Crystal; Space group; Case; Method; Result
calcium palladium antimonide (CaPd9Sb2); P4/mmm; 121Sb Mössbauer spectrum; r²SCAN; "δ(Sb) relative to InSb 0.47 mm/s; Sb Mössbauer quadrupole coupling constant e²qQ 0.51 mm/s; Vzz at the Sb nucleus -1.17 ×10²¹ V/m²; electric field gradient asymmetry η at the antimony nucleus 0.00"
titanium tantalum antimonide (TiTa2Sb); P4_2/mmc; 121Sb Mössbauer spectrum; r²SCAN; "δ(Sb) relative to InSb 3.51 mm/s; Sb Mössbauer quadrupole coupling constant e²qQ 1.33 mm/s; Vzz at the Sb nucleus -3.04 ×10²¹ V/m²"